Simulation summary

* ScLa2FeO6 in R-3: DFT (PBE) (remark: not the ground state) magnetic moment 2.15 μB per formula unit
* Tl2Te3 in Immm: r2SCAN meta-GGA net moment 0.00 μB per formula unit
* D019 Fe3Ga in P63/mmc: DFT-LDA total magnetic moment 5.94 μB per formula unit
* europium hexaboride in Pm-3m: DFT (PBEsol) total spin moment 6.77 μB per formula unit
* SnPbZrRuO6 in Imm2: r2SCAN meta-GGA (remark: another spin order may be lower) magnetic moment 2.0 μB per formula unit
* Sn2TeI2 in Pnma: r2SCAN+rVV10 net magnetic moment 0.00 μB per formula unit
* KNaTeO3 in R3: r2SCAN+rVV10 net moment 0.00 μB per formula unit
* UIrSn2 in Immm: DFT (PBEsol) (remark: another spin order may be lower) net magnetic moment per formula unit 2.28 μB